DFT results

compound	symmetry	case	functional	bulk modulus B [GPa]
Li3AcSb2	P-3m1	on the lattice of Li3AcBi2	GGA-PBEsol	34
Gd3NbO7	#63	-	r²SCAN	146
RbBa2SbO	#123	-	MACE-MPA-0 (machine-learned potential)	38
CdAl2	#225	-	HSE	56
ScPt2	#141	-	r²SCAN	188
Sc4FeZn3	P4/mmm	-	GGA-PBEsol	92
RhIrGaAl	#216	-	r²SCAN	233
Ag3Mn3TiS8	#166	-	r²SCAN	72
TaWO4	#65	-	r2SCAN+U	235
MgPtAsO6	#163	-	r²SCAN	147
PaAu2Sn	#225	-	GGA-PBEsol	131
Ag2AlGaO4	#166	-	r²SCAN	167
LiSr8Cu3(AsO4)7(SO4)	#1	-	r2SCAN+U	59
Ta4GeC2As	#187	-	r²SCAN	231
ScFeGe	#189	-	r²SCAN	111
Zn2SiTe4	#121	-	r2SCAN+rVV10	36